Calculated properties

PBEsol gives Zr2NbC2N (Immm) a bulk modulus of 273 GPa.
HSE06 predicts that CrZrVO6 (P42nm) has a calculated band gap of 2.05 eV.
r2SCAN with hybrid band edges predicts that a monolayer WSe2 channel with a Mg0.8Ga0.2O1.1 dielectric (remark: a learned potential made the glass; this method failed its lab check) has a conduction band offset (Mg0.8Ga0.2O1.1 relative to WSe2) of 1.534 eV and a valence band offset (hole barrier) of 2.04 eV.
LDA gives Ta3Nb3Pt2 (Pmm2) a DOS within ~0.2 eV of E_F of 1.173 states/eV per atom.
r2SCAN predicts that Au5Zn4Sn (P4/mmm) has a calculated SOC-corrected band gap of 0.00 eV.
r2SCAN gives MgCo2In5 (P42/m) a C11 of 150 GPa, a C12 of 42.4 GPa, a C13 of 60.7 GPa, a C33 of 110 GPa, a C44 of 62.7 GPa and a C66 of 50.1 GPa.
r2SCAN predicts that a (1 0 0) slab of Ni7As2Te (I4/mmm) (3.8 Å thin film) has a work function φ of 4.40 eV.
HSE06+SOC gives holes in the valence band of SnF4 (I4/mmm) a S at carrier concentration 1e+18 cm⁻³ and T = 900 K of 927 uV/K, a S at carrier concentration 1e+19 cm⁻³ and T = 900 K of 729 uV/K, a S at carrier concentration 1e+20 cm⁻³ and T = 900 K of 530 uV/K and a S at carrier concentration 1e+21 cm⁻³ and T = 900 K of 334 uV/K.
r2SCAN+rVV10 predicts that a hafnium atom occupying a molybdenum lattice site (Hf_Mo) in wolframite-type NiMoO4 (1 of 4 replaced) (remark: not the ground state) has a M_tot per cell of 6 μ_B and a largest atomic spin magnetic moment of 1.427 μ_B.
r2SCAN gives TlCoHfS3 (P21/m) a b-axis hole mass m_h,b of 1.7 m_0 and a hole effective mass m_h* at 2° to the [101] axis of 7.8 m_0.
diffusion Monte Carlo on cohesion (with LDA's fixed nodes, against r2SCAN+rVV10) gives K2S (Fm-3m) a DMC correction to the cohesive energy of -0.08 eV atom⁻¹.
r2SCAN+rVV10 gives C13H17NO2Se (P-1) an energy separation between the two highest valence bands of 0.02 eV.